DFT results

Hf1 N2 Ti1 (space group P-6m2) | PBE | unit cell volume 42.85 Å³ | number of atoms in the cell 4 | volume per atom 10.71 Å³
Al2 As1 In1 P2 (space group Imm2) | MACE-MPA-0+D3(BJ) (machine-learned potential) | unit cell volume (Z = 2) 271.9 Å³
Ag1 La3 Ni1 (space group C2/m) | r²SCAN | unit cell volume 571.8 Å³ | number of atoms in the cell 20
sodium cobalt oxide (NaCoO$_{2}$) (space group Pmmn) | PET-OMat-S (machine-learned potential) (remark: doubtful: it relaxed to a cell whose proportions differ from the given one's by over 8%) | unit cell volume (Z = 2) 84.90 Å³
Al3 In1 N2 P2 (space group P3m1) | MACE-MPA-0 (machine-learned potential) | unit cell volume 134.5 Å³ | number of formula units Z 1
Ge3 Si1 (space group P3m1) | GFN1-xTB (tight binding) | unit cell volume 189.0 Å³ | number of formula units Z 2 | volume per atom 23.63 Å³
Al1 As1 Ga2 S2 Se1 (space group Cm) | r²SCAN | unit cell volume 322.0 Å³ | number of formula units Z 2 | volume per atom 23.00 Å³
Sb2S3 (space group R-3m) | PBE+D3(BJ) | unit cell volume (hexagonal axes, 15 atoms) 354.1 Å³